1. Ti4PbSiC2 (P-6m2): r2SCAN meta-GGA volume of the conventional unit cell 113.6 Å³, number of atoms in the cell 8
2. Co$_3$Ni (Pmmn, no. 59): r2SCAN meta-GGA cell volume (8 atoms) 84.80 Å³, volume per atom 10.60 Å³
3. Sr$_2$CrSbO$_6$ (R-3, no. 148): r2SCAN meta-GGA conventional cell volume (hexagonal axes, 30 atoms) 366.9 Å³, volume per atom 12.23 Å³
4. TiWSi$_4$ (C2/m, no. 12): PET-OMat-S (machine-learned potential) volume of the unit cell (24 atoms) 344.6 Å³, volume per atom 14.36 Å³
5. BaNCOI (Pnma): MACE-MPA-0 (machine-learned potential) cell volume V (Z = 4) 511.2 Å³, volume per atom 25.56 Å³
6. LiYSTe (P3m1): mBEEF unit cell volume (Z = 1) 106.2 Å³
7. LaTaO$_4$ (lanthanum tantalate) (P-4m2, no. 115): DFT (PBEsol) unit cell volume (Z = 1) 74.05 Å³, volume per atom 12.34 Å³
8. WIr$_8$ (I4/mmm, no. 139): GFN1-xTB (tight binding) conventional cell volume 276.7 Å³, number of formula units Z 2, volume per atom 15.37 Å³
9. BaThF$_6$ (P-1, no. 2): r2SCAN meta-GGA conventional cell volume 519.7 Å³, number of atoms in the cell 32, volume per atom 16.24 Å³
10. Hf4MoIr3 (I4/mmm): MS1 unit cell volume (Z = 2) 272.9 Å³, volume per atom 17.06 Å³
11. TiMoC2 (R3m): HSE03 unit cell volume (hexagonal axes) 121.0 Å³, number of atoms in the cell 12
12. TlLaP2S6 (P21/c): r2SCAN meta-GGA unit-cell volume (Z = 4) 995.6 Å³, volume per atom 24.89 Å³
13. Ca$_2$Ni$_2$Ga (C2/m, no. 12): r2SCAN-L conventional cell volume 192.5 Å³, number of atoms in the cell 10
14. MnPt$_2$Co$_9$ (P-3m1, no. 164): DFT (PBEsol) cell volume V 136.3 Å³, number of formula units Z 1
15. L12 Pd$_3$Pt (Pm-3m, no. 221): PET-OMAD-S (machine-learned potential) unit cell volume 58.44 Å³, number of atoms in the cell 4, volume per atom 14.61 Å³
16. AgIrS$_2$ (R-3m, no. 166): r2SCAN meta-GGA volume of the conventional unit cell (hexagonal axes) 235.9 Å³, number of formula units Z 3